Computed values

Within HSE06, BaSiO3 (R-3m) is found to have a calculated minimum vertical gap between the valence and conduction bands of 5.59 eV and a calculated band gap including spin-orbit coupling of 5.32 eV.
hexagonal intermetallic Mg$_{2}$Zn$_{3}$Ga (#194) was studied in r2SCAN, where its ρ equals 5.30 g cm⁻³, its decomposition energy (negative if stable) equals 24 meV per atom, its E$_{coh}$ equals 1.91 eV atom⁻¹ and its density of states at the Fermi energy equals 0.23 per eV per atom.
La2RuAgN (P4/mmm) was studied in r2SCAN (remark: metallic, and in good metals electrons carry most of the heat), where its ratio of bulk modulus to shear modulus equals 2.45, its P-wave velocity V$_{P}$ equals 4.52 km/s, its v$_{t}$ equals 2.33 km/s, its average acoustic velocity equals 2.61 km/s, its Debye temperature θ$_{D}$ equals 279 K and its minimum lattice thermal conductivity κ$_{min}$ equals 0.66 W/(m K).
tetragonal sodium silver fluoride (NaAg$_{2}$F$_{4}$) (#141) was studied in r2SCAN, where its Ag magnetic moment equals 0.31 μ_B and its F magnetic moment equals 0.10 μ_B.